Simulation summary

Cu12Sb4S13 [I-43m] by LDA => cell length a 10.065 Å [observed: a = 10.327 Å (tetrahedrite)]
tetragonal HfRh4Zn2Si [P4/mmm], point defect Sb_Si, site fraction 1/4 by r2SCAN => cell length a 4.201 Å, lattice parameter c 6.442 Å, mean dopant-site bond length (CN = 8) 2.639 Å, volumetric strain based on volume per atom 2.128 %